crystal & space group & theory & result \\
\hline
Ni$_2$VSe$_4$ (nickel vanadium selenide) & No. 12 & r2SCAN+rVV10 & cell volume V (Z = 2) 247.2 Å³ \\
intermetallic Ta$_2$Ru & No. 164 & MACE-MPA-0 (machine-learned potential) & unit cell volume (6 atoms) 99.32 Å³ \\
FeNi$_2$Nb$_4$As$_8$ (iron nickel niobium arsenide) & No. 115 & GGA-PBE & volume of the conventional unit cell 244.5 Å³; number of atoms in the cell 15 \\
Zr2RuIn & P4/mmm & optB86b-vdW & unit cell volume 78.76 Å³; number of formula units Z 1; volume per atom 19.69 Å³ \\